First-principles data

Formula & Space group & Case & Theory & Remark & Result & lab value \\
\hline
FeAuBrCl3 & P1 & - & HSE06 hybrid DFT & - & sizes of the largest moments within atomic spheres (Fe) 3.88 μB; sizes of the largest moments within atomic spheres (Cl) 0.16 μB; sizes of the largest moments within atomic spheres (Br) 0.11 μB & - \\
Mg3PN & P21/m & - & HSE06 hybrid DFT & - & calculated least direct gap 2.34 eV; calculated band gap with spin-orbit coupling 2.33 eV & - \\
ahlfeldite (NiSeO$_3$·2H$_2$O) & - & - & r2SCAN+U & - & energy above hull 0.0 meV/atom; density 3.53 g/cm³ & density = 3.416 g/cm³ (298 K) \\
chalcopyrite MgSiP$_2$ & - & - & r2SCAN meta-GGA & without LO-TO splitting & highest zone-center phonon frequency 481 cm⁻¹ & - \\
GdMo$_{16}$O$_{44}$ & P1, #1 & - & r2SCAN+U & - & energy above hull 2 meV/atom; density 4.17 g/cm³ & - \\
ZnInGaO$_4$ & R3m, #160 & Li at the Ga position ($\mathrm{Li_{Ga}}$), under the most favorable growth conditions for the defect & r2SCAN with HSE06 band edges & - & formation energy with Fermi level in mid gap 2.41 eV & - \\
Sc$_3$Hf$_2$N$_4$ & C2/m, #12 & - & r2SCAN meta-GGA & - & states at the Fermi level per eV per atom of its element (Sc 3d) 0.35; states at the Fermi level per eV per atom of its element (Hf 5d) 0.66; states at the Fermi level per eV per atom of its element (N 2p) 0.066 & - \\
ZrSeBr & Pmmn, #59 & - & rev-vdW-DF2 & - & volume 25.4 Å³ per atom & - \\
Ca$_2$PtAl & R3m, #160 & - & r2SCAN+rVV10 & - & mean Bader charge (Ca) 1.12 e; mean Bader charge (Pt) -3.44 e; mean Bader charge (Al) 1.20 e & - \\
Ti$_9$O$_2$N$_4$ (11$\bar{2}$0) surface & P$\bar{3}$c1, #165 & - & r2SCAN meta-GGA & - & work function 3.48 eV & - \\
MgCoCr$_4$O$_8$ & I$\bar{4}$m2, #119 & - & HSE06 hybrid DFT & - & electronic permittivity 4.32; refractive index 2.08; birefringence 0.003; reflectance below the gap 0.123; electronic polarisability 18.2 Å³ per formula unit & - \\
Ca$_3$Ag$_4$Al$_4$ & I$\bar{4}$3m, #217 & - & r2SCAN meta-GGA & - & mean Bader basin volume (Ca) 16.2 Å³; mean Bader basin volume (Ag) 36.3 Å³; mean Bader basin volume (Al) 13.7 Å³ & - \\
IrGe on AlGaAs2(001) & - & - & r2SCAN meta-GGA & - & interface energy 1.06 J/m² & - \\
BaSr$_4$S$_5$ & Immm, #71 & n-type carriers & r2SCAN with spin–orbit coupling & - & Seebeck coefficient at 600 K (doping 1e+18 per cm³) -587 μV/K; Seebeck coefficient at 600 K (doping 1e+19 per cm³) -389 μV/K; Seebeck coefficient at 600 K (doping 1e+20 per cm³) -199 μV/K; Seebeck coefficient at 600 K (doping 1e+21 per cm³) -65 μV/K & - \\
orthorhombic BaZn$_2$As$_2$ & - & - & BEEF-vdW & - & formation energy -0.70 eV per atom & - \\
Na$_2$Sn(OH)$_6$ (10$\bar{1}$1) surface & R$\bar{3}$, #148 & OH-terminated, with Na beneath & r2SCAN+rVV10 & - & surface energy 0.40 J/m² & - \\
Cs2RbNbSe3Te & Cm & - & DD-r2SCANH & - & calculated band gap 3.55 eV & - \\
C$_8$H$_4$N$_2$S$_2$ & P2$_1$/c, #14 & - & r2SCAN+rVV10 & - & nearest neighbours (C–H) 1.08 Å; nearest neighbours (C–N) 1.29 Å; nearest neighbours (C–C) 1.39 Å; nearest neighbours (C–S) 1.73 Å & - \\
D023-ZrGa$_3$ & - & - & r2SCAN meta-GGA & - & mean Bader basin volume (Zr) 14.9 Å³; mean Bader basin volume (Ga) 17.8 Å³ & - \\
SrAuIn$_2$Ge & I4mm, #107 & uniaxially strained by +1% along [110] & HSE03 & - & density of states within about 0.2 eV of the Fermi level 0.236 states/eV per atom; energy relative to the unstrained cell 0.544 meV/atom; uniaxial stress, positive in tension 0.718 GPa & - \\
CaMg$_7$O$_8$ & Fm$\bar{3}$m, #225 & - & HSE06 hybrid DFT & - & calculated band gap 6.09 eV & - \\
TiAg$_5$ & Cmmm, #65 & - & GGA-PBEsol & - & formation energy 0.08 eV per atom & - \\
BaGd$_2$Si$_2$S$_8$ & Cc, #9 & - & r2SCAN meta-GGA & - & nearest neighbours (Si–S) 2.10 Å; nearest neighbours (Gd–S) 2.74 Å; nearest neighbours (Ba–S) 3.06 Å & - \\
Ca5(PO4)3Cl & P63/m & - & r2SCAN meta-GGA & - & hole mass (in the ab plane) 4.7 m_e; hole mass (along c) 4.6 m_e & - \\
HfMnAs & Pnma & - & r2SCAN meta-GGA & - & volume 15.9 Å³ per atom & - \\
SrVO3 & P63/mmc & u: 7.0, double counting: following, bands: r2scan, kelvin: 600 & r2SCAN+DMFT at 600 K with U = 7 eV & - & magnetic ions' share of the states at the poorer edge of the gap by DMFT, taken as 0 if there is no gap or a wide band sets it 0.00 % & - \\
CsKBiO$_3$ & C2/c, #15 & - & r2SCAN meta-GGA & - & plasma frequency 1.17 eV; rms Fermi velocity 2.53 ×10⁵ m/s; resistivity times mean free path 98.2 ×10⁻¹⁶ Ω m²; lowest plasma frequency 0.17 eV; highest plasma frequency 2.01 eV; resistivity times mean free path along best axis 33.6 ×10⁻¹⁶ Ω m² & - \\
Ni$_3$CuCd$_4$Zn$_4$ & Amm2, #38 & - & r2SCAN+rVV10 & - & density 9.13 g/cm³; energy above competing phases 77 meV/atom; cohesive energy 2.65 eV/atom; states at Fermi level 0.35 per eV per atom & - \\
CaRuGa$_2$ (100) surface & Pnma, #62 & t$_{film}$ = 3.7 Å & r2SCAN meta-GGA & - & density of states within about 0.2 eV of the Fermi level 0.758 states/eV per atom & - \\
LiCuTe & F$\bar{4}$3m, #216 & - & r2SCANh & - & formation energy -0.68 eV per atom & - \\
Bi$_2$OS$_2$(001) (P4/nmm)/carbon(100) (Fd$\bar{3}$m) interface & - & - & r2SCAN+rVV10 & - & shortest distance across 1.81 Å & - \\
CaCrO$_4$ & I4$_1$/amd, #141 & Y at the Ca position ($\mathrm{Y_{Ca}}$) & r2SCAN with HSE06 band edges & further charges may be stable; Its formation energy is below zero at every Fermi level, so either the crystal takes up this defect in bulk, or a competing phase that would limit it isn't listed & emission width at 300 K (hole capture at charge 0) 0.62 eV & - \\